| Compound | Space group | Method | Result |
|---|---|---|---|
| Li2TcBr6 | C2/m | r2SCAN+rVV10 | cell volume 449.1 Å³; number of formula units Z 2 |
| sodium hexafluoroplatinate (Na2PtF6) | Fm-3m | DFT-PBEsol | cell volume 489.5 Å³; number of formula units Z 4 |
| InGaAsSb | Pmm2 | PET-OMAD-S (machine-learned potential) | cell volume 113.4 Å³; number of formula units Z 1 |
| Hf2TaNbB8 | Pmmm | DFT-PBEsol | cell volume 112.6 Å³; number of formula units Z 1 |
| PtSe2O5 | C2/c | rVV10 | cell volume 476.5 Å³; number of formula units Z 4 |
| ZrTa3C4 | Pm-3m | PET-OMAD-S (machine-learned potential) | cell volume (8 atoms) 90.33 Å³ |
| G-phase Hf6Co16Si7 | - | DFT-r2SCAN | cell volume 1440 Å³; number of atoms in the cell 116; volume per atom 12.41 Å³ |
| W2Mo2SeSTe6 | Cm | optB88-vdW | cell volume 614.2 Å³; number of formula units Z 2; volume per atom 25.59 Å³ |
| NaSb2 | C2/m | MACE-MPA-0 (machine-learned potential) | cell volume 390.3 Å³; number of atoms in the cell 12 |
| Ni3Pt2Be4 | I4/mmm | DFT-r2SCAN | cell volume (Z = 2) 182.2 Å³ |
| Ta8Cr | I4/mmm | DFT-PBEsol | cell volume 305.8 Å³; number of formula units Z 2 |
| CaYZn | I4mm | SevenNet-l3i5 (machine-learned potential) | cell volume 170.0 Å³; number of formula units Z 2; volume per atom 28.34 Å³ |
| NpGe3 | P4/mmm | BEEF-vdW | cell volume (Z = 1) 77.58 Å³ |
| Nd3Au6Sn5 | Pmmn | DFT-r2SCAN | cell volume (28 atoms) 645.4 Å³; volume per atom 23.05 Å³ |
| SrWF6 | P312 | PBEsol+U | cell volume (Z = 1) 137.0 Å³ |
| ZrNiSi2 | P4mm | PET-OMat-S (machine-learned potential) | cell volume (Z = 1) 60.80 Å³; volume per atom 15.20 Å³ |